Q: What does DD-RSH-CAM with spin-orbit coupling give for Ba3Sr2Cl10 in R-3m?
A: The computed Eg^dir − Eg (DD-RSH-CAM) is 0.19 eV.

Task: estimate the DD-RSH-CAM with spin-orbit coupling result for GaAl3N4 in Pm.
Answer: computed Eg^dir − Eg (DD-RSH-CAM) 0.00 eV

Task: estimate the DD-RSH-CAM with spin-orbit coupling result for CuAl5S8 in F-43m.
Answer: computed Eg^dir − Eg (DD-RSH-CAM) 0.00 eV

Task: estimate the DD-RSH-CAM with spin-orbit coupling result for Ca2Sn3O8 in C2/m.
Answer: computed Eg^dir − Eg (DD-RSH-CAM) 0.26 eV

Task: estimate the DD-RSH-CAM with spin-orbit coupling result for Zn2Ti3O8 in P3.
Answer: computed Eg^dir − Eg (DD-RSH-CAM) 0.14 eV